Cs2Lu2Bi2S (No. 139) (+1.6% uniaxial strain along [100]) was studied in PBEsol, where its density of states within about 0.2 eV of the Fermi energy equals 0.289 states/eV per atom, its strain energy equals 2.250 meV per atom and its longitudinal stress in uniaxial tension (+) or compression (−) equals 1.286 GPa.

WTi2Mo2C5 (No. 160) (-2.4% biaxial strain in the (0001) plane) was studied in r2SCAN, where its density of states within about 0.2 eV of the Fermi energy equals 0.427 states/eV per atom, its strain energy equals 21.72 meV per atom and its average in-plane stress (tensile positive) equals -14.40 GPa.